C₄MnNSe₅ in C2/c, no. 15 by r2SCANh → theoretical smallest direct gap 1.688 eV
La₃BO₃N₂ in Pnma, no. 62, substitutional C on the O site, Wyckoff position 4c at (0.4, 0.25, 0.42) by r2SCAN with HSE06 band edges → zero phonon line (hole capture at charge 0) 1.34 eV, relaxation energy (hole capture at charge 0) 0.88 eV, mean phonon energy (hole capture at charge 0) 57 meV, lower bound on the Huang Rhys factor (hole capture at charge 0) 15.5, classical barrier to nonradiative capture (hole capture at charge 0) 0.06 eV
In3Al2P4As in C2, (100) surface, 18.2 Å film by r2SCAN meta-GGA → surface ionization energy 4.74 eV
Mg2SeS in P3m1, interstitial H by DD-RSH-CAM → transition level above valence band (+1/-1) 3.06 eV, transition level below conduction band (+1/-1) 1.77 eV
LaBr3, (0001) film, about 11 Å thick, with Cl for the outermost Br by HSE06 hybrid DFT → ionization potential 6.94 eV
Tb₇CoI₁₂ in R3̄, no. 148 by r2SCAN+rVV10 → rms displacement along one axis at 298 K (Tb) 0.109 Å, rms displacement along one axis at 298 K (Co) 0.092 Å, rms displacement along one axis at 298 K (I) 0.136 Å
C34H42N6NiS4 in P-1 by HSE06+D3(BJ) (remark: doubtful: the cell isn't fully relaxed) → theoretical smallest direct gap 1.380 eV
BiScS₃ in Pnma, no. 62 by r2SCAN+rVV10 → volume 23.2 Å³ per atom